According to r²SCAN, magnesium aluminium oxide spinel [Fd-3m] has an enthalpy of formation of -3.25 eV atom⁻¹. In the lab, it shows a formation enthalpy of -552.8 kcal/mol (spinel, 298 K). According to HSEsol, KMg4P3 [R-3m] has an enthalpy of formation of -0.73 eV atom⁻¹. According to PBE, cubic Li2AlZn [F-43m] (1 + 1 superlattice) has an enthalpy of formation of -0.23 eV atom⁻¹. According to r²SCAN, NaHgF2 [R-3m] has an enthalpy of formation of -1.94 eV atom⁻¹. According to HSE06+D3, rhombohedral LiCuO2 [R-3m] has an enthalpy of formation of -1.11 eV atom⁻¹. According to PBE, GaAlBP3 [P3m1] (remark: doubtful: it includes the strain energy of another functional's geometry) has an enthalpy of formation of -0.23 eV atom⁻¹. At the PBE level, rhombohedral NaSn2As2 [R-3m] shows an enthalpy of formation of -0.26 eV atom⁻¹. According to r²SCAN, cubic Co20Ga3B6 [Fm-3m] has an enthalpy of formation of -0.12 eV atom⁻¹. According to r²SCAN, Ac2BiI [R-3m] has an enthalpy of formation of -1.18 eV atom⁻¹. At the r²SCAN+rVV10 level, cubic ScIrTe [F-43m] shows an enthalpy of formation of -1.01 eV atom⁻¹. At the r²SCAN level, trigonal RuIrBeO [P3m1] shows an enthalpy of formation of -1.41 eV atom⁻¹. According to r²SCAN+U, monoclinic SrMnSi2O6 [C2] has an enthalpy of formation of -2.96 eV atom⁻¹. At the r²SCAN level, Cs2SrPbSn3 [P21/m] shows an enthalpy of formation of -0.48 eV atom⁻¹. At the r²SCAN level, tetragonal Ba5SrPtHg2 [I4mm] shows an enthalpy of formation of -0.52 eV atom⁻¹. According to r²SCAN, hexagonal Au2CdIn2 [P6_3/mmc] has an enthalpy of formation of -0.25 eV atom⁻¹. At the r²SCAN level, rhombohedral Re5Os3Pd4 [R3m] shows an enthalpy of formation of -0.05 eV atom⁻¹. At the r²SCAN level, Cs2SnS2 [C2/m] shows an enthalpy of formation of -1.09 eV atom⁻¹. At the vdW-DF3-opt2 level, ilmenite cadmium metatitanate [R-3] shows an enthalpy of formation of -2.47 eV atom⁻¹. When it is measured, the formation enthalpy is -1186.6 kJ/mol (hexagonal, 298 K). According to r²SCAN, MgTa2(BO3)4 [P-1] has an enthalpy of formation of -2.77 eV atom⁻¹. According to r²SCAN+U+rVV10, orthorhombic Bi2VO5 [Cmc2_1] has an enthalpy of formation of -1.68 eV atom⁻¹. According to PET-OMAD-S+D3(BJ) (machine-learned potential), trigonal InGa3Te4 [P3m1] has an enthalpy of formation of -0.23 eV atom⁻¹. According to r²SCAN+rVV10, tetragonal B2TeSe4 [I4/m] has an enthalpy of formation of -0.14 eV atom⁻¹. According to r²SCAN, tetragonal Cs3Fe4(PO4)4 [P-4] has an enthalpy of formation of -2.12 eV atom⁻¹. At the r²SCAN level, SrBeAsH [P4/nmm] shows an enthalpy of formation of -0.77 eV atom⁻¹.